Within DFT (r2SCAN), CaPdAsO6 in No. 149 is found to have an imaginary dielectric function ε2 (interband only) at 3 eV of 3.5 and an imaginary dielectric function ε2 (interband only) at 5 eV of 4.2.

Cu3MnO6 in No. 65 was studied in r2SCAN+U, where its imaginary dielectric function ε2 (interband only) at 0.5 eV equals 1.5, its imaginary dielectric function ε2 (interband only) at 0.75 eV equals 5.5, its imaginary dielectric function ε2 (interband only) at 1 eV equals 9.9, its imaginary dielectric function ε2 (interband only) at 1.25 eV equals 9.8, its imaginary dielectric function ε2 (interband only) at 1.5 eV equals 14 and its imaginary dielectric function ε2 (interband only) at 2 eV equals 11.

Within DFT (r2SCAN), Ag5Au6Al in No. 65 is found to have an imaginary dielectric function ε2 (interband only) at 0.5 eV of 80, an imaginary dielectric function ε2 (interband only) at 0.75 eV of 34, an imaginary dielectric function ε2 (interband only) at 1 eV of 16, an imaginary dielectric function ε2 (interband only) at 1.25 eV of 10, an imaginary dielectric function ε2 (interband only) at 1.5 eV of 6.2 and an imaginary dielectric function ε2 (interband only) at 2 eV of 3.6.

BaRhGa in No. 198 was studied in DFT (r2SCAN), where its imaginary dielectric function ε2 (interband only) at 3 eV equals 7.2 and its imaginary dielectric function ε2 (interband only) at 5 eV equals 3.7.